First-principles data

K2NiF4-type Sr2CrO4
functional: r2SCAN+U+rVV10
conventional cell volume (Z = 2): 180.9 Å³
volume per atom: 12.92 Å³